Bi₂Ag₂La in Cmcm / r²SCAN+rVV10 / DOS at EF 0.26 per eV per atom
ZnGdCsSe₃ in Cmcm, neutral missing Zn atom / r²SCAN+rVV10 / change in total supercell magnetisation on introducing a vacancy 0.00 Bohr magnetons
Yb₂RbCsP₂ in P4mm / r²SCAN+rVV10 / energy above the convex hull 48 meV atom⁻¹ / cohesive energy per atom 3.17 eV per atom / D_calc 5.33 g/cm^3 / ΔEf with SOC -0.958 eV per atom
KAl2SbO6 in Cm / r2SCAN / D_calc 4.40 g/cm^3 / E_compound − E_competing phases 7 meV atom⁻¹ / cohesive energy per atom 5.30 eV per atom
RbMn5S8 in P1 / r2SCAN / effective density of states in the valence band at 300 K 7.9e+19 cm^-3 / ΔE to next VB (same spin) 0.06 eV / energy separation between the spin-up and spin-down valence-band maxima 0.13 eV
C₃N in Cmmm / r²SCAN+rVV10 / mean C Bader volume 9.6 Å^3 / mean N Bader volume 18.1 Å^3
scandium digermanide (ScGe₂) in Fddd / PBEsol / V/N 19.2 A^3/atom
CaAuAs in P63mc / r2SCAN (remark: doubtful) / E_form -0.99 eV per atom
Ti4Pd3Al2 in C2/m / r2SCAN / 3d-projected electron count per Ti site in the occupied bands 2.9 / centroid of the occupied Ti 3d PDOS (EF = 0) -1.72 eV / 4d-projected electron count per Pd site in the occupied bands 9.2 / centroid of the occupied Pd 4d PDOS (EF = 0) -3.99 eV / 3p-projected electron count per Al site in the occupied bands 2.5 / centroid of the occupied Al 3p PDOS (EF = 0) -2.96 eV
AlCuHf₂ in P4/mmm / r2SCAN / energy width ΔE of the hyperbolic window 0.00 eV / average imaginary part of the interband relative permittivity (800–2500 nm) 41
Rh₂B in P4₂/mnm, (110) facet / r2SCAN / E_vac − EF 4.43 eV
MnEu₃O₆ in R3̄ / HSE06 / calculated energy gap for one spin direction 4.16 eV
tin tetraiodide (SnI₄) in P4̄3m / r²SCAN+rVV10 / energy above the convex hull 31 meV atom⁻¹ / cohesive energy per atom 2.23 eV per atom / D_calc 4.62 g/cm^3 / ΔEf with SOC -0.368 eV per atom [measured: SnI4 (Pa-3): cohesive energy 1.91 eV per atom (heats of formation); SnI4 (cubic, Pa-3): density 4.473 g/cm³ (273 K), formation enthalpy -206.3 kJ/mol (298 K)]
tantalum dioxide fluoride (TaO₂F) in Imma, negative charge carriers (e⁻) / r²SCAN + SOC / S (300 K, doping 1e+18 cm⁻³) -467 uV/K / S (300 K, doping 1e+19 cm⁻³) -276 uV/K / S (300 K, doping 1e+20 cm⁻³) -133 uV/K / S (300 K, doping 1e+21 cm⁻³) -61 uV/K
AuCu₄Ho in F4̄3m / r2SCAN / bare intraband plasma frequency ħω_p 3.66 eV / position of the lowest plasmon resonance 10.24 eV / solar absorptance αs (opaque) 38 % / visible light transmittance of a 10 nm film 25 % / average imaginary part of the interband relative permittivity (800–2500 nm) 38
NiBa₂TeO₆ in R3̄m / r²SCAN+U / density of states effective mass for electrons 9.3 mₑ / conduction band effective density of states Nc at 300 K 7.1e+20 cm^-3 / ΔE to next CB (same spin) 0.13 eV / hole eff. mass 3.2 mₑ / m*_DOS,h 4.8 mₑ / effective density of states in the valence band at 300 K 2.6e+20 cm^-3
NdPdBi in F-43m, holes / HSE06 / peak τ-scaled power factor σS²/τ at 300 K 7.2 ×10¹⁰ W/(m K² s) / peak τ-scaled power factor σS²/τ at 600 K 19 ×10¹⁰ W/(m K² s) / peak τ-scaled power factor σS²/τ at 900 K 32 ×10¹⁰ W/(m K² s)
NpInRbCl₆ in P4₂nm, 237Np Mössbauer spectrum / r2SCAN / Np Mössbauer isomer shift with respect to NpAl₂ -4 mm/s
K₅CmO₅ in C2/m / r2SCAN / magnitude of the Cm spin magnetic moment with spin-orbit coupling 4.85 Bohr magnetons
AuCu₂Pt in Fm3̄m / r2SCAN / calculated band gap 0.00 eV
GaSr₂SiP in P2₁/m, at 300 K / r²SCAN+rVV10 / median vg (heat carriers, highest-κ direction) 1.9 km/s / median phonon scattering time for heat-carrying modes in the direction of best heat conduction 8.9 ps
chalcopyrite silver aluminium telluride, (110) facet, Te termination above AgAl / r²SCAN+rVV10 / calculated surface gap 1.71 eV
DyNi4Au in F-43m / r2SCAN / average QTAIM charge of Dy 1.58 e / average QTAIM charge of Ni -0.22 e / average QTAIM charge of Au -0.69 e
Bi₂InBa₂ in P4/mbm / r²SCAN+rVV10 / 11 component of the elastic stiffness tensor in Voigt notation 43.1 GPa / 12 component of the elastic stiffness tensor in Voigt notation 26.3 GPa / 13 component of the elastic stiffness tensor in Voigt notation 22.0 GPa / 33 component of the elastic stiffness tensor in Voigt notation 62.7 GPa / 44 component of the elastic stiffness tensor in Voigt notation 22.9 GPa / 66 component of the elastic stiffness tensor in Voigt notation 9.4 GPa
Hf₂PbSrO₆ in Imm2, -1% uniaxial strain along [001] / r2SCAN / lowest zone-center optical phonon frequency (negative if imaginary) 32.25 1/cm / average ε∞ 4.904 / direction-averaged n(0) 2.215
Y₃CeK₃Te₈ in R3̄m / r²SCAN+rVV10 / Vzz at the K nucleus -0.85 ×10²¹ V/m² / K quadrupolar asymmetry parameter ηQ 0.26 / unsigned quadrupole coupling constant (QCC) of K 1.24 MHz / max. NQR freq. (K) 0.625 MHz / Vzz at the Y nucleus 0.20 ×10²¹ V/m² / Y quadrupolar asymmetry parameter ηQ 0.26
GaZr₂ in I4/mcm / r2SCAN / max. phonon frequency 230 1/cm / average phonon frequency 150 1/cm / θD (from mean phonon frequency) 288 K / largest frequency gap in the phonon band structure 0 1/cm / ZPVE 27.9 meV atom⁻¹ / gravimetric heat capacity at constant volume (298 K) 0.283 J g⁻¹ K⁻¹
TaMnSr₂O₆ in I4/mmm / r²SCAN+U shifted to the HSE06 gap / long-wavelength refractive index 2.06 / ε_inf 4.24 / 589 nm refractive index 2.12
Pt₄La₃Ge₂ in C2/m / r2SCAN / Vzz at the Ge nucleus 5.94 ×10²¹ V/m² / Ge quadrupolar asymmetry parameter ηQ 0.28 / unsigned quadrupole coupling constant (QCC) of Ge 28.2 MHz / max. NQR freq. (Ge) 4.66 MHz
orthorhombic dimanganese boride in Fddd / r2SCAN / mean on-site force constant Φii of Mn 248 N/m / mean on-site force constant Φii of B 177 N/m
C₁₃H₁₃N₃O in Pc / r²SCAN+rVV10 / energy separation between the two highest valence bands 0.00 eV
Ba2Ga3Al in Fmmm / r2SCAN / interband ε2 at 3 eV 12 / interband ε2 at 5 eV 7.8